Calculated properties

1. germanium tetrafluoride (GeF4) (I-43m): r2SCAN+rVV10 adhesion energy per unit area on Ag(111) calculated with r2SCAN+rVV10 0.22 J/m², r2SCAN+rVV10 wetting ratio with Ag(111) 0.09